First-principles data

1. Ag8Zn4Bi in I4/mmm: r2SCAN energy above hull 29 meV/atom, cohesive energy 2.40 eV/atom, states at Fermi level 0.30 per eV per atom, unenhanced Sommerfeld coefficient 9.2 mJ/(mol K²), density 9.76 g/cm³, formation energy with spin-orbit coupling -0.002 eV/atom
2. Ba3InP in C2/m: r2SCAN+rVV10 energy above hull 65 meV/atom, cohesive energy 3.39 eV/atom, states at Fermi level 0.42 per eV per atom, unenhanced Sommerfeld coefficient 4.95 mJ/(mol K²), density 4.49 g/cm³
3. CoSe2 (cobalt diselenide) in C2/m, at 9 GPa: PBEsol+DMFT electronic heat capacity coefficient γ 2.397 mJ/(mol K²); vs experiment: CoSe2 (phase not stated) at ambient pressure: Sommerfeld coefficient = 11.01 mJ/(mol K²) (polycrystal)
4. Ba2SrMoO6 in P21/c: a learned potential, quasi-harmonic to first order, at constant pressure, on a structure that the potential relaxed and DFT didn't heat capacity at constant pressure at 300 K by a learned potential 208 J/(mol K)
5. AgBiTeO6 in P-31c: r2SCAN energy above hull 99 meV/atom, cohesive energy 3.52 eV/atom, states at Fermi level 0.10 per eV per atom, unenhanced Sommerfeld coefficient 2.16 mJ/(mol K²), density 7.02 g/cm³, formation energy with spin-orbit coupling -0.745 eV/atom
6. Be15PbGe16P32 in P-4: r2SCAN, harmonic, at constant volume harmonic heat capacity at 298 K by r2SCAN 1280 J/(mol K)
7. Ga4NbSe8 in C2/m: PBEsol+DMFT electronic heat capacity coefficient γ 15.02 mJ/(mol K²)
8. Mn3N in P-6m2: PBEsol+DMFT electronic heat capacity coefficient γ 9.076 mJ/(mol K²)
9. Rh2Ge in P63/mmc: r2SCAN energy above hull 105 meV/atom, cohesive energy 5.28 eV/atom, states at Fermi level 0.68 per eV per atom, unenhanced Sommerfeld coefficient 4.83 mJ/(mol K²), density 11.05 g/cm³; vs experiment: Rh2Ge (Pnma): density = 11 g/cm³
10. Cu3(TeO3)2Br2 in C2/m: r2SCAN+rVV10 isochoric heat capacity (50 K) 83 J/(mol K), isochoric heat capacity (100 K) 153 J/(mol K), isochoric heat capacity (200 K) 226 J/(mol K), isochoric heat capacity (298 K) 264 J/(mol K), isochoric heat capacity (600 K) 304 J/(mol K), isochoric heat capacity (1000 K) 317 J/(mol K)
11. Mg2Ga3Al2 in P-1: r2SCAN energy above hull 143 meV/atom, cohesive energy 2.70 eV/atom, states at Fermi level 0.37 per eV per atom, unenhanced Sommerfeld coefficient 6.09 mJ/(mol K²), density 4.07 g/cm³
12. TiNi3Al4 in I4/mmm: PBEsol+DMFT electronic heat capacity coefficient γ 28.048 mJ/(mol K²)
13. amorphous 85.1HfO2–14.9Sc2O3 (mol%): r2SCAN+rVV10 (remark: a learned potential made the glass) vibrational entropy at 300 K 2.39 k_B per atom, zero-point energy 67.6 meV/atom
14. CoNi2, thin (0001)-oriented layer, about 12 Å thick ({111} on the underlying cubic axes), with Fe for the outermost Ni: PBEsol+DMFT electronic heat capacity coefficient γ 45.18 mJ/(mol K²)
15. LaMgSn in Pnma: r2SCAN energy above hull 7 meV/atom, cohesive energy 3.67 eV/atom, states at Fermi level 0.44 per eV per atom, unenhanced Sommerfeld coefficient 3.12 mJ/(mol K²), density 5.50 g/cm³, formation energy with spin-orbit coupling -0.702 eV/atom
16. La2PdAl4Ge2 in I4/mmm: r2SCAN energy above hull 36 meV/atom, cohesive energy 4.52 eV/atom, states at Fermi level 0.46 per eV per atom, unenhanced Sommerfeld coefficient 9.72 mJ/(mol K²), density 5.59 g/cm³